crystal  symmetry  system  theory  remark  result
orthorhombic Cu<sub>2</sub>GeTe<sub>3</sub>(010) covered by orthorhombic FeB(110)  -  -  r2SCAN+rVV10  -  ideal work of separation 1.31 J/m2; shortest interatomic distance across the interface 2.00 Å; contact potential 0.17 eV
CrMoO3  R-3  (01-12) surface  r2SCAN+U  -  surface ionization potential 4.91 eV
P4bm Ba2TiSi2O8(110) on Pmc21 AlGaN2(010) [wurtzite (10-10)]  -  -  r2SCAN+rVV10 with HSE06 band edges  -  valence-band edge of the film above that of the substrate -1.29 eV; conduction-band edge of the film above that of the substrate 0.18 eV
K<sub>2</sub>Sb<sub>4</sub>O<sub>11</sub>  C2/m  -  r2SCAN  -  root mean square displacement (RMSD) of O along the crystallographic a axis at 298 K 0.092 Å; root-mean-square displacement of oxygen atoms along b at 298 K 0.096 Å; rms thermal displacement of O atoms parallel to c at 298 K 0.091 Å
amorphous Al0.6Sc0.4O1.5 on 4H-SiC  -  -  r2SCAN with hybrid band edges  a learned potential made the glass  ΔE<sub>v</sub> (barrier for holes from the semiconductor into the insulator) 2.435 eV
Rb2BiAuCl6  P1  -  r2SCAN+rVV10  -  convex hull distance ΔE<sub>hull</sub> 74 meV/atom; cohesive energy of the solid 3.06 eV per atom; density 4.22 g/cm³; energy of formation including the spin-orbit interaction -1.426 eV per atom
SrCu4TiO(PO4)4  P4212  -  HSE06  -  size of the largest magnetic moment inside any copper atomic sphere 0.77 μB
F-43m AlP(100) on Cm InGa3N4(010) [wurtzite (11-20)]  -  -  r2SCAN+rVV10 with HSE06 band edges  -  valence-band edge of the film above that of the substrate 0.0111 eV; conduction-band edge of the film above that of the substrate 0.0890 eV
Ga<sub>2</sub>EuTe<sub>4</sub>  Cccm  -  r2SCAN+rVV10  -  compression modulus 30 GPa
Rh<sub>4</sub>Y<sub>5</sub>  Pnma  (011)-oriented surface  r2SCAN  -  surface energy per unit area 1.29 J/m2
Hf3ZrTi2Au3Cu3  Cmm2  +1.2% uniaxial strain along [001]  PBEsol  -  average DOS within approximately ±0.4 eV of the Fermi level 0.546 states/eV per atom; strain energy per atom 0.863 meV/atom; applied uniaxial stress (σ > 0 for tension) 1.360 GPa
CoCrMn<sub>14</sub>  P4/mmm  at 16 GPa  r2SCAN-L  -  average DOS within approximately ±0.4 eV of the Fermi level 1.342 states/eV per atom
AgCd2GaSe4  Cm  -  r2SCAN+rVV10  -  formation energy from the elements -0.57 eV per atom
SnPtS<sub>4</sub>  C2/m  -  r2SCAN+rVV10  -  average Pt vibrational frequency ω<sub>av</sub> 154 cm^-1; average Sn vibrational frequency ω<sub>av</sub> 146 cm^-1; average S vibrational frequency ω<sub>av</sub> 278 cm^-1
RaOHCl  Pnma  -  r2SCAN  -  closest O–H contact distance 0.97 Å; closest H–Cl contact distance 2.39 Å; closest Ra–O contact distance 2.72 Å
Al<sub>2</sub>AuPd<sub>3</sub>  P2<sub>1</sub>/m  -  r2SCAN  -  4d orbital population per Pd atom (occupied states) 9.4; band center ε_4d − E<sub>F</sub> of occupied Pd states -3.43 eV; 5d orbital population per Au atom (occupied states) 9.6; band center ε_5d − E<sub>F</sub> of occupied Au states -5.23 eV; 3p orbital population per Al atom (occupied states) 2.1; band center ε_3p − E<sub>F</sub> of occupied Al states -4.07 eV